Experimental results

According to lab measurements, Al72.5Mn17.4Si10.1 (α) has a Sommerfeld coefficient of 0.7 ×10⁻⁴ k_B/K per atom.

According to lab measurements, Al65Cu20Ru15 (icosahedral quasicrystal) has a Sommerfeld coefficient of 0.13 ×10⁻⁴ k_B/K per atom.

In the laboratory, Zn81Sc13Mg6 (icosahedral quasicrystal (Tsai-type)) shows a Sommerfeld coefficient of 0.6 ×10⁻⁴ k_B/K per atom.

According to lab measurements, Ca70Al30 (amorphous) has a Sommerfeld coefficient of 2.02 ×10⁻⁴ k_B/K per atom.

In the laboratory, Hf28Nb8Ta8Ti28Zr28 (Im-3m) shows a Sommerfeld coefficient of 7.8 ×10⁻⁴ k_B/K per atom.

In the laboratory, Al70Pd20Re10 (icosahedral quasicrystal, Mackay-type) shows a Sommerfeld coefficient of 0.26 ×10⁻⁴ k_B/K per atom.

In the laboratory, Mo61Ru39 (P42/mnm, σ) shows a Sommerfeld coefficient of 4.9 ×10⁻⁴ k_B/K per atom.

According to lab measurements, Al69Pd19Re12 (icosahedral quasicrystal) has a Sommerfeld coefficient of 0.34 ×10⁻⁴ k_B/K per atom.

According to lab measurements, Al70.5Pd21Re8.5 (icosahedral quasicrystal, Mackay-type) has a Sommerfeld coefficient of 0.13 ×10⁻⁴ k_B/K per atom.

In the laboratory, Ni45Co5Mn36.5In13.5 (austenite (A phase), field-cooled at 12 T to retain A phase) shows a Sommerfeld coefficient of 4.1 ×10⁻⁴ k_B/K per atom.

According to lab measurements, Ca75Al25 (amorphous) has a Sommerfeld coefficient of 2.54 ×10⁻⁴ k_B/K per atom.

In the laboratory, Al64Cu20Ru15Si1 (icosahedral quasicrystal) shows a Sommerfeld coefficient of 0.25 ×10⁻⁴ k_B/K per atom.

In the laboratory, Zn52Mg32Ga16 (icosahedral quasicrystal) shows a Sommerfeld coefficient of 0.22 ×10⁻⁴ k_B/K per atom.